In₄CaSe₇ (#31)
functional: r2SCAN+rVV10
unit cell volume: 741.1 Å³
number of atoms in the cell: 24